Computed values

Compound, Symmetry, Method, Mean formation energy of a set of vacancies [eV]
MoAlSi, Fdd2, r²SCAN, 2.43
Re2Fe7, P-3m1, r²SCAN, 2.21
B2 ScAg, Pm-3m, r²SCAN, 1.46
La2Al2Ge, Cmcm, r²SCAN, 1.84
MnCu3, Pm-3m, r²SCAN, 1.16
LaMnSi2, Cmcm, r²SCAN, 1.08
Fe6CoAl, R3m, r²SCAN, 1.36
TiV2Si6, C222, r²SCAN, 2.51